tetragonal TaPdHg2 [P4/mmm, #123] was studied in PBEsol, where its volume of the conventional unit cell equals 72.28 Å³ and its number of atoms in the cell equals 4.
Within optB86b-vdW, tetragonal Sr4Bi2Te [I-42d, #122] is found to have a volume of the conventional unit cell (28 atoms) of 1009 Å³ and a volume per atom of 36.02 Å³.